BiFeCu in P4/nmm, no. 129, +1.6% [001] uniaxial strain | PBEsol (remark: doubtful) | magnetocrystalline anisotropy K per atom (K > 0 for an easy axis): -0.163 meV per atom | volumetric magnetocrystalline anisotropy K_mc (positive for easy axis, negative for easy plane): -1.540 MJ/m³